First-principles data

crystal	symmetry	theory	remark	Pugh ratio (K/G)	longitudinal wave velocity [km/s]	sound velocity vT (shear mode) [km/s]	mean sound velocity vm [km/s]	Debye temperature θD [K]	minimum lattice thermal conductivity [W m⁻¹ K⁻¹]
MnK3F6	P21/c	r²SCAN+U	-	4.30	4.26	1.80	2.03	237	0.67
Zr2SrF10	C2/c	DFT (r2SCAN)	-	2.15	4.15	2.23	2.48	301	0.79
Ag6Ga3Al2	R-3m	DFT (r2SCAN)	metallic, and in good metals electrons carry most of the heat	5.41	3.77	1.45	1.65	192	0.57
MgPt5	Cmmm	DFT (r2SCAN)	metallic, and in good metals electrons carry most of the heat	2.60	4.33	2.18	2.45	294	0.79
Zr3MgO	Cmcm	DFT (r2SCAN)	metallic, and in good metals electrons carry most of the heat	1.61	5.95	3.47	3.85	433	1.0
Na3(HSO4)(SO4)	P21/c	DFT (r2SCAN)	-	1.98	5.21	2.86	3.19	406	1.1
α-quartz-type GaAsO4	-	DFT (r2SCAN)	-	1.64	4.03	2.34	2.59	322	0.84
Mg2In2Bi	P-1	r²SCAN+rVV10	metallic, and in good metals electrons carry most of the heat	5.30	2.95	1.15	1.30	132	0.34